DFT results

Task: estimate the r2SCAN+rVV10 result for Pd2Se3S [C2/m].
Answer: average Pd Bader charge 0.34 e, average Se Bader charge -0.11 e and average S Bader charge -0.37 e

Task: estimate the PBEsol result for ZnCdS$_2$ [#156].
Answer: mean clamped-ion dielectric constant 6.192 and long-wavelength index of refraction (isotropic average) 2.488

Task: estimate the r²SCAN result for Zn$_2$MgCuS$_4$ [#121].
Answer: unscreened free-electron (Drude) plasma energy 2.03 eV, minimum principal-axis bare plasma energy ħω_p,min 1.92 eV, lowest bulk plasmon energy 1.11 eV, width of the transparent region above the plasmon frequency 0.00 eV, absorptance averaged over the solar spectrum in the opaque limit 80 % and daylight transmittance of a 10 nm film 90 %

Q: What does HSE06 give for Nb$_3$YbO$_6$ [#182]?
A: The calculated band-gap energy is 0.1 eV.

Task: estimate the Boltzmann equation in the hybrid HSE06, with Ag's mass set to 45 result for Mn$_4$AgO$_8$ [#8] (temperature: 300, mass of: Ag, mass: 45.0).
Answer: average phonon linewidth-to-frequency ratio at 300 K from the HSE06 Boltzmann transport equation with the mass of one element altered 2.08 %, off-diagonal share of the phonon thermal conductivity at 300 K in an HSE06 BTE calculation with the mass of one atomic species changed 2.38 %, four-phonon scattering fraction for heat-carrying phonons at 300 K (BTE, HSE06, one element's mass changed) 14.1 % and Λ$_{50}$% of κ$_L$ accumulation (300 K, BTE, HSE06, one element's mass changed) 25.2 nm

Q: What does r²SCAN give for Pd$_7$Se$_4$ [#18]?
A: The λ$_e$-ph is 0.40, the percentage of the electron-phonon coupling constant λ from the three lowest branches is 12 %, the superconducting critical temperature T$_c$ is 0.20 K, the T$_c$ (anisotropic) is 0.21 K, the superconducting transition temperature from the McMillan formula is 0.24 K and the T$_c$^AD is 0.24 K.

Task: estimate the HSE06 result for C₃H₄N₃ORbS₃ [P1̄, No. 2].
Answer: calculated minimum vertical gap between the valence and conduction bands 3.12 eV and calculated SOC-corrected band gap 3.12 eV

Task: estimate the r2SCAN+D3(BJ) result for SnZnF$_6$ [#149].
Answer: CBM effective mass 0.50 m0

Q: What does r²SCAN give for InPt$_3$Mg$_2$Y$_3$ [#38]?
A: The imaginary dielectric function ε$_2$ (interband only) at 3 eV is 8.6 and the imaginary dielectric function ε$_2$ (interband only) at 5 eV is 6.5.

Q: What does r²SCAN give for SnYb$_2$Ge$_2$ [#127]?
A: The rigidity modulus is 32.4 GPa, the Young's modulus is 82.1 GPa, the Poisson's ratio ν is 0.27, the ρ is 8.74 g/cm3, the bulk modulus under hydrostatic loading is 58.9 GPa and the universal elastic anisotropy (A$_U$) is 0.53.

Q: What does r²SCAN give for Sn$_4$VTi [#140]?
A: The slope of ln(magnetic moment) vs. ln(volume) is 1.94 and the bulk modulus under hydrostatic loading is 79.6 GPa.

Task: estimate the PET-OMat-S (machine-learned potential) result for Sr2MnZnO2SeS [P3m1] (1 + 1 superlattice).
Answer: mean atomic volume 21 Å^3/atom

Task: estimate the r2SCAN+D3(BJ) result for PtHf$_2$Se$_3$Te$_3$ [#8] (-3% strain along [010], no Poisson relaxation).
Answer: strain energy per atom 8.880 meV per atom and uniaxial stress (+ tensile, − compressive) -3.611 GPa

Q: What does r²SCAN give for WTaNaKO$_6$ [#160]?
A: The electrical resistivity of a square nanowire 8 nm wide at 300 K (r2SCAN) is 40.5 micro-ohm cm.

Q: What does r2SCANh give for Li2MoO4 [R-3]?
A: The calculated minimum vertical gap between the valence and conduction bands is 5.82 eV.

Task: estimate the r2SCAN with HSE06 band edges result for a vacancy on the Ga sublattice in SnGa$_4$S$_7$ [#7] (Wyckoff 2a (0.5, 0.07, 0.0), at the chemical potential limit that most favors the defect) (remark: further charges may be stable).
Answer: formation energy with the Fermi level at midgap 1.51 eV